Simulation summary

Q: What does r²SCAN give for LaScCo₁₀ [No. 47]?
A: The N(EF) is 0.78 per eV per atom.